Computed values

Bi2ZnCs4 in C2221 by r²SCAN+rVV10 => volume 49 Å³ per atom
VC10O6N3H8 in C2 by r²SCAN+rVV10 shifted to the HSE06 gap => onset of direct absorption at 1 per μm 4.18 eV, calculated onset above band gap 0.11 eV, onset of direct absorption at 10 per μm 4.73 eV, direct absorption at 589 nm 0.00 per μm, efficiency of an ideal solar cell 0.5 μm thick by direct absorption 0.0 %
HfInSbO6 in P-31c by r2SCAN meta-GGA => highest phonon frequency 697 cm-1, highest longitudinal phonon frequency at gamma 697 cm-1, mean phonon frequency 368 cm-1, Debye temperature of the mean phonon frequency 705 K, widest phonon gap 32 cm-1, zero point energy 68.4 meV/atom
R-3m YOF (0001) on a F-43m AlP (111)A substrate by r²SCAN+rVV10 with HSE06 band edges => valence offset (film less substrate) -3.25 eV, conduction offset (film less substrate) 1.15 eV